Within r2SCAN, Hf₃Zn₂Al₄ (C2/m) is found to have an average Bader volume of Hf of 16.2 Å^3, an average Bader volume of Zn of 20.3 Å^3 and an average Bader volume of Al of 16.0 Å^3.
Within r2SCAN, VMo₂ (C2/m) is found to have an average Bader volume of V of 10.9 Å^3 and an average Bader volume of Mo of 16.7 Å^3.